Simulation summary

compound; space group; functional; D(E_F) [per eV per atom]
Sr2Pd3ZnGa4; P-4m2; r²SCAN; 0.45
monoclinic HfZrTiNi₂Pd₂As₄; Pm; r²SCAN; 0.16